Computed values

Task: estimate the G0W0 from r²SCAN result for CaBa$_{2}$O$_{3}$ in P$\bar{3}$m1.
Answer: calculated excess of the least direct gap over the band gap by G0W0, before the exciton 0.13 eV